Simulation summary

Mn (P63/mmc)
functional: MEAM (force field)
volume of the conventional unit cell: 50.00 Å³
number of atoms in the cell: 4

CaCrF5 (C2/c)
functional: r²SCANh
volume of the conventional unit cell: 393.1 Å³
number of atoms in the cell: 28
volume per atom: 14.04 Å³